DFT results

Compound & Theory & Phonon energy below which half of the resistivity at 77 K lies [meV] \\
\hline
Cu3Au-type ScIr$_{3}$ & PBEsol + SOC & 14 \\
CsCl-type ScIr & DFT-r2SCAN & 12 \\